Simulation summary

With r²SCAN+rVV10, we obtain for Sb(0001) on Ti-ended PbTiO3(100) (tetragonal perovskite structure) an interface distance d$_{int}$ of 2.89 Å.